First-principles data

When TmAuSn (space group F-43m, no. 216) is calculated with r2SCAN, the electron DOS effective mass is 1.4 m₀, the Nc at room temperature is 4.1e+19 cm^-3, the energy of the next conduction band above the lowest one is 1.95 eV, the mh* is 0.32 m₀, the hole density-of-states effective mass is 1.2 m₀ and the valence-band effective DOS at room temperature is 3.2e+19 cm^-3.
We ran r2SCAN on K2BC3N3 (space group Fdd2) and found that its electron DOS effective mass is 6.9 m₀, its Nc at room temperature is 4.5e+20 cm^-3, its energy of the next conduction band above the lowest one is 0.01 eV, its mh* is 5.1 m₀, its hole density-of-states effective mass is 6.5 m₀ and its valence-band effective DOS at room temperature is 4.2e+20 cm^-3.
We ran r2SCAN on TaCoGe (space group F-43m, no. 216) and found that its electron DOS effective mass is 3.2 m₀, its Nc at room temperature is 1.4e+20 cm^-3, its energy of the next conduction band above the lowest one is 0.34 eV, its mh* is 1.2 m₀, its hole density-of-states effective mass is 5.2 m₀ and its valence-band effective DOS at room temperature is 3e+20 cm^-3.
When Mn2VO4 (space group P1, no. 1) is calculated with r²SCAN+U, the electron DOS effective mass is 7.2 m₀, the Nc at room temperature is 4.8e+20 cm^-3, the energy separation to the next conduction band of the same spin is 0.01 eV, the energy separation to the opposite-spin conduction band minimum is 0.94 eV, the mh* is 3.7 m₀ and the hole density-of-states effective mass is 2.9 m₀.
We ran r2SCAN on Rb2BrF6 (space group C2/m, no. 12) and found that its electron DOS effective mass is 29 m₀, its Nc at room temperature is 3.9e+21 cm^-3, its energy separation to the next conduction band of the same spin is 1.95 eV, its hole density-of-states effective mass is 28 m₀, its valence-band effective DOS at room temperature is 3.8e+21 cm^-3 and its energy offset ΔE to the next same-spin valence band is 0.91 eV.
When K3Sr2MoO6 (space group C2/m, no. 12) is calculated with r²SCAN+U, the electron DOS effective mass is 7.5 m₀, the Nc at room temperature is 5.2e+20 cm^-3, the energy separation to the next conduction band of the same spin is 0.05 eV, the hole density-of-states effective mass is 24 m₀, the valence-band effective DOS at room temperature is 3e+21 cm^-3 and the energy offset ΔE to the next same-spin valence band is 1.57 eV.
When LaInGeSe4 (space group P2_1, no. 4) is calculated with r²SCAN+rVV10, the electron DOS effective mass is 0.60 m₀, the Nc at room temperature is 1.2e+19 cm^-3, the energy of the next conduction band above the lowest one is 0.51 eV, the mh* is 0.79 m₀, the hole density-of-states effective mass is 2.1 m₀ and the valence-band effective DOS at room temperature is 7.6e+19 cm^-3.
When KNaAuP (space group P21/m) is calculated with r²SCAN+rVV10, the electron DOS effective mass is 0.32 m₀, the Nc at room temperature is 4.6e+18 cm^-3, the energy of the next conduction band above the lowest one is 0.81 eV, the mh* is 1.4 m₀, the hole density-of-states effective mass is 2.8 m₀ and the valence-band effective DOS at room temperature is 1.2e+20 cm^-3.